Computed values

Compound  Symmetry  Case  Method  Remark  Result
La2Ta3O8S2  Pnnm  hydrogen in an interstitial position (H_i)  HSE06 hybrid DFT  -  ε(1+/0) − Ev 0.68 eV; Ec − ε(1+/0) 1.12 eV; ε(0/1-) − Ev 1.23 eV; Ec − ε(0/1-) 0.57 eV
ScCo4Ga8  I4/mmm  -  r2SCAN meta-GGA  -  shear modulus 71.1 GPa; elastic modulus (E) 179 GPa; ν 0.26; theoretical density 7.81 g cm⁻³; hydrostatic bulk modulus 125 GPa; universal anisotropy index (5G_V/GR + KV/KR − 6) 0.04
MgCrBO4  Pnma  T = 600 K  r²SCAN+U  -  cubic force at classical thermal amplitudes (% of harmonic) 17; four-phonon scattering as a percentage of all scattering of heat-carrying phonons 5; 100 × κC/(κP + κC) 7
CaVB4  P6/mmm  vanadium-site titanium (Ti_V), 1/4 substitution  MACE-MPA-0 (machine-learned potential)  -  energy of substitution -1.12 eV
SrCaSeS  R3m  -  r²SCAN+rVV10  -  vibrational Helmholtz free energy at 50 K 29 meV per atom; vibrational Helmholtz free energy at 100 K 26 meV per atom; vibrational Helmholtz free energy at 200 K 7 meV per atom; vibrational Helmholtz free energy at 298 K -24 meV per atom; vibrational Helmholtz free energy at 600 K -159 meV per atom; vibrational Helmholtz free energy at 1000 K -398 meV per atom
In2Al3Sb4As  R3m  -  PET-OMAD-S (machine-learned potential)  -  bulk modulus B0 49 GPa
Li2BaTiO4  I-42m  neutral oxygen monovacancy (V_O), 32-atom supercell, elemental reference states  MACE-MPA-0 (machine-learned potential)  -  formation energy E_f 6.20 eV
ZnSnTeO6  P-31c  -  r²SCAN + SOC  -  hole-band spin splitting 0.00 meV; linear spin-splitting coefficient for holes 0.00 eV Å; conduction-band spin splitting 0.00 meV; CB spin-splitting coefficient α 0.00 eV Å
Mg3PdAl3Si2  P-62m  -  r2SCAN meta-GGA  -  average interband ε₂ between 800 and 2500 nm 20
NaTl3In4I8  R-3m  -  r²SCAN+rVV10  -  Na–I nearest-neighbor distance 3.31 Å; In–I nearest-neighbor distance 3.42 Å; Tl–I nearest-neighbor distance 3.45 Å
TaW3  Fm-3m  T = 600 K  r2SCAN meta-GGA  -  Λ_median of heat-carrying phonons 75 nm; median speed of heat-carrying phonons 2.5 km/s; median phonon scattering time for heat-carrying modes 27 ps
Ti7GaN2  Fm-3m  -  SevenNet-0 (machine-learned potential)  -  lowest optical phonon frequency at Γ (imaginary shown as negative) 54.40 cm^-1
SiS2  I-42d  temperature: 300  r2SCAN meta-GGA  -  c-axis lattice thermal conductivity at 300 K from the Boltzmann transport equation with r2SCAN 6.80 W/mK
Pd8Sb  I4/mmm  -  r2SCAN meta-GGA  -  mean atomic volume 15.4 Å3/atom
Sn5W8O22  P6_3/m  oxygen-site nitrogen (N_O), site multiplicity 12, Wyckoff letter i, coordinates 0.13, 0.72, 0.0  r²SCAN with HSE06 band edges  further charges may be stable  Ec − ε(3+/1-) 2.03 eV
Fe2P2N3Br3  P1  -  PBEsol+DMFT  -  largest lasting magnetic moment of any d shell in the paramagnetic regime 3.736 Bohr magnetons; maximum equal-time d-shell moment 3.781 Bohr magnetons
trigonal zirconium disulfide (0001)/monoclinic hafnium triselenide (001) interface  -  -  r²SCAN+rVV10 with HSE06 band edges  -  valence band offset Ev(ZrS2) − Ev(HfSe3) -1.12 eV; conduction band offset Ec(ZrS2) − Ec(HfSe3) -0.28 eV
La2P  Pnnm  -  HSE12s  -  lowest optical phonon frequency at Γ (imaginary shown as negative) 43.30 cm^-1
HfTiN  Pmn21  -  r2SCAN meta-GGA  -  formation energy from the elements -1.36 eV atom⁻¹
Sc6AgAl3  P2_1/m  -  r2SCAN meta-GGA  -  avg. Bader charge (Sc) 1.23 e; avg. Bader charge (Ag) -2.01 e; avg. Bader charge (Al) -1.78 e
Ag2HfTeO6  R3  oxygen-site nitrogen (N_O)  r²SCAN, against HSE06's band edges  -  position of the defect's donor level below E_CBM 2.04 eV; distance of the deepest charge transition level from the closer band edge 0.80 eV; acceptor transition level of the dopant relative to the valence-band maximum 1.55 eV
3R-MoSeS  R3m  -  r²SCAN+rVV10  -  maximum phonon frequency 442 cm^-1; average phonon frequency ⟨ω⟩ 249 cm^-1; TD derived from the average phonon frequency 477 K; widest gap in the phonon density of states 41 cm^-1; ZPE 46.2 meV per atom; constant-volume specific heat capacity at 298 K 0.317 kJ/(kg K)
zircon-type zirconium silicate (110)/cubic titanium carbide (100) interface  -  -  r²SCAN+rVV10  an idealized interface; this method failed its lab check  inverse interfacial capacitance density in the optical limit 2.3 m²/F; clamped-ion equivalent oxide thickness change ΔEOT 0.8 Å
BaPd5As2  Immm  -  r2SCAN meta-GGA  -  formation energy from the elements -0.61 eV atom⁻¹